InNi2Sc8 in C2/m
functional: DFT (r2SCAN)
energy above hull: 92 meV/atom
cohesive energy: 4.23 eV/atom
states at Fermi level: 0.84 per eV per atom
unenhanced Sommerfeld coefficient: 21.9 mJ/(mol K²)
density: 4.12 g/cm³

O2PdZn in R-3m
functional: PBEsol+DMFT
electronic heat capacity coefficient γ: 6.760 mJ/(mol K²)

In3Ir2RhTi2Zr in Amm2
functional: PBEsol+DMFT
electronic heat capacity coefficient γ: 6.048 mJ/(mol K²)

L12 niobium trialuminide (NbAl3)
functional: PBEsol+DMFT
electronic heat capacity coefficient γ: 5.548 mJ/(mol K²)

LaCoGe2 in Cmcm
functional: DFT (r2SCAN)
isochoric heat capacity (50 K): 32.8 J/(mol K)
isochoric heat capacity (100 K): 68.8 J/(mol K)
isochoric heat capacity (200 K): 90.0 J/(mol K)
isochoric heat capacity (298 K): 95.2 J/(mol K)
isochoric heat capacity (600 K): 98.4 J/(mol K)
isochoric heat capacity (1000 K): 99.2 J/(mol K)

CdCoLa4 in F-43m
functional: DFT (r2SCAN)
energy above hull: 5 meV/atom
cohesive energy: 3.74 eV/atom
states at Fermi level: 0.79 per eV per atom
unenhanced Sommerfeld coefficient: 11.22 mJ/(mol K²)
density: 6.94 g/cm³

icosahedral boron arsenide (B6As)
functional: r2SCAN+rVV10, quasi-harmonic to first order, at constant pressure, with the electrons' part, if any
heat capacity at constant pressure at 300 K by r2SCAN: 86.8 J/(mol K)

ErMn2O5 in Pbam
functional: r2SCAN+U
vibrational entropy (50 K): 6.4 J/(mol K)
vibrational entropy (100 K): 28.0 J/(mol K)
vibrational entropy (200 K): 82.4 J/(mol K)
vibrational entropy (298 K): 133.6 J/(mol K)
vibrational entropy (600 K): 251.2 J/(mol K)
vibrational entropy (1000 K): 347.2 J/(mol K)